{"compound": "Zr₅Sn₂C₃", "space_group": "R3̄m", "method": "r2SCAN+rVV10", "computed band gap [eV]": 0.00}
{"compound": "Cs₇Rb₂Te₁₀", "space_group": "P2/m", "method": "r2SCAN+rVV10", "ρ [g/cm³]": 4.72, "E_compound − E_competing phases [meV/atom]": 53, "cohesive energy [eV per atom]": 2.68, "density of states at the Fermi energy [per eV per atom]": 0.57}
{"compound": "BaZnGaSn₂", "space_group": "I4mm", "method": "r2SCAN meta-GGA", "ρ [g/cm³]": 6.48, "E_compound − E_competing phases [meV/atom]": 14, "cohesive energy [eV per atom]": 3.03, "density of states at the Fermi energy [per eV per atom]": 0.23}
{"compound": "FePdNiPt", "space_group": "P4/mmm", "system": "+2.4% biaxial strain in the (001) plane", "method": "EAM (force field)", "volume [A^3/atom]": 13.1}
{"compound": "Zr₃MoN₄", "space_group": "P6̄m2", "method": "DFT (PBEsol)", "300 K lattice-scattering resistivity in the basal plane [micro-ohm cm]": 128.4, "phonon resistivity ρph parallel to c at T = 300 K [micro-ohm cm]": 91.44, "EPC constant λ": 1.610, "conduction-electron mean free path at 300 K [nm]": 1.779}
{"compound": "10^19.2 cm⁻³ Ga-doped Ge–10 at.% Si grown at a temperature of 900 °C", "method": "VASP (PBEsol with hybrid band edges)", "common logarithm of the number of holes per cubic centimeter": 19.20, "log₁₀ of the solute saturation concentration in cm⁻³": 20.62, "supersaturation expressed as a chemical potential difference [eV]": -0.773}
{"compound": "Sr₂FeOsO₆", "space_group": "P4/mmm", "method": "r2SCAN+U", "largest site-resolved magnetic moment [μ_B]": 3.87, "magnetization [T]": 0.00}
{"compound": "CuS2", "space_group": "Pnnm", "method": "derived from the RPA on formation and cohesion (on PBEsol's orbitals)", "ΔEf per S atom (RPA) [eV]": -0.23}
{"compound": "KTiNi₅Te₂", "space_group": "P4/mmm", "method": "r2SCAN+rVV10, for the best-conducting or the mean polarisation", "energy of the first plasmon for the polarisation of highest conductivity or averaged over polarisations [eV]": 13.72}
{"compound": "Na2Ta5S12", "space_group": "P31m", "method": "r2SCAN meta-GGA", "net magnetization [μB per atom]": 0.00}
{"compound": "AlB2-type magnesium diboride", "method": "r2SCAN meta-GGA", "ρ(300 K) [micro-ohm cm]": 6.5, "measured": "resistivity = 8 μΩ cm (AlB2 type, 273 K)"}
{"compound": "alpha-LiMgP", "method": "DFT (PBEsol)", "Poisson's ratio (Voigt–Reuss–Hill average)": 0.193, "polycrystalline longitudinal sound velocity [km s⁻¹]": 7.659, "polycrystalline shear wave velocity [km s⁻¹]": 4.722, "θD^el [K]": 595.0}